DFT results

DFT (PBEsol) run on CdSiAs2 [Pmn21] finished: volume of the conventional unit cell (8 atoms) = 192.8 Å³
DFT (r2SCAN) run on Cd4N2BrI [R-3m] finished: volume of the conventional unit cell (hexagonal axes) = 472.6 Å³, number of formula units Z = 3
DFT-LDA run on In5GaAs2P4 [C2] finished: volume of the conventional unit cell = 595.9 Å³, number of formula units Z = 2
DFT (PBEsol) run on Co4Al4SiGe [C2/m] finished: volume of the conventional unit cell = 258.2 Å³, number of formula units Z = 2
DFT (r2SCAN) run on Cu2MgSiSe3S [Cm] finished: volume of the conventional unit cell = 336.5 Å³, number of formula units Z = 2
DFT (r2SCAN) run on HfMo [Imma] finished: volume of the conventional unit cell (8 atoms) = 147.3 Å³
DFT (r2SCAN) run on Pt7Au [Fm-3m] finished: volume of the conventional unit cell = 497.6 Å³, number of atoms in the cell = 32
DFT (r2SCAN) run on SrGeRuO6 [P-31c] finished: volume of the conventional unit cell = 239.4 Å³, number of atoms in the cell = 18
DFT (PBE) run on SrMgOS [R3m] finished: volume of the conventional unit cell (hexagonal axes) = 218.1 Å³, number of formula units Z = 3
rVV10 run on InCr3O4Cl4 [Pmm2] finished: volume of the conventional unit cell (Z = 1) = 204.3 Å³
DFT (r2SCAN) run on Y5Ga6 [Cmmm] finished: volume of the conventional unit cell (Z = 2) = 508.2 Å³, volume per atom = 23.10 Å³
DFT (r2SCAN) run on Tb3Ag3Ga8 [Immm] finished: volume of the conventional unit cell = 525.8 Å³, number of formula units Z = 2
DFT (r2SCAN) run on Pr2Ge2O7 [P1] finished: volume of the conventional unit cell = 307.3 Å³, number of formula units Z = 2, volume per atom = 13.97 Å³
DFT (r2SCAN) run on ordered GaTa0.5Nb0.5O4 [Cmmm] finished: volume of the conventional unit cell = 261.1 Å³, number of atoms in the cell = 24, volume per atom = 10.88 Å³
DFT (PBEsol) run on Al7Ga [Fm-3m] finished: volume of the conventional unit cell (32 atoms) = 516.2 Å³
DFT (PBEsol) run on TiAuAl [P6_3/mmc] finished: volume of the conventional unit cell (6 atoms) = 95.67 Å³, volume per atom = 15.94 Å³
DFT (r2SCAN) run on Ba2PbNpO6 [C2/m] finished: volume of the conventional unit cell = 348.2 Å³, number of atoms in the cell = 20
DFT (r2SCAN) run on RhIrCu2 [P4mm] finished: volume of the conventional unit cell = 51.28 Å³, number of atoms in the cell = 4
MACE-MPA-0 (machine-learned potential) run on KInSe2 [I-42d] finished: volume of the conventional unit cell (Z = 4) = 548.7 Å³, volume per atom = 34.29 Å³
DFT (r2SCAN) run on Cs7(CN)Br6 [Cm] finished: volume of the conventional unit cell (30 atoms) = 1124 Å³
r2SCAN+rVV10 run on K(NH3)2S [C2/c] finished: volume of the conventional unit cell (40 atoms) = 452.4 Å³
r2SCAN+U run on Rb3Ni2AuF9 [P4/mmm] finished: volume of the conventional unit cell (15 atoms) = 227.0 Å³
DFT (r2SCAN) run on ScTaO4 [P1] finished: volume of the conventional unit cell (24 atoms) = 283.0 Å³
SevenNet-0 (machine-learned potential) run on Li2SnSe3 [Imm2] finished: volume of the conventional unit cell = 313.1 Å³, number of atoms in the cell = 12
DFT (PBE) run on zinc-blende SnGe finished: volume of the conventional unit cell = 239.2 Å³, number of formula units Z = 4
revPBE run on Au finished: volume of the conventional unit cell = 73.39 Å³, number of atoms in the cell = 4
DFT (r2SCAN) run on UNi5Si3 [P4/mmm] (remark: doubtful) finished: volume of the conventional unit cell = 117.4 Å³, number of atoms in the cell = 9, volume per atom = 13.05 Å³
r2SCAN+rVV10 run on PuCl4 [Cmmm] finished: volume of the conventional unit cell (10 atoms) = 285.0 Å³, volume per atom = 28.50 Å³
r2SCAN+rVV10 run on Ba2MgHfS5 [Cmc2_1] finished: volume of the conventional unit cell = 905.4 Å³, number of formula units Z = 4
DFT-LDA run on AuSbTe2 [P3m1] finished: volume of the conventional unit cell = 135.5 Å³, number of formula units Z = 1
DFT (PBEsol) run on ZrNiGeSi [Pmn2_1] finished: volume of the conventional unit cell (Z = 2) = 118.8 Å³
PET-OMat-S (machine-learned potential) run on Be4Sn4P6BiSb [P1] finished: volume of the conventional unit cell (Z = 1) = 356.1 Å³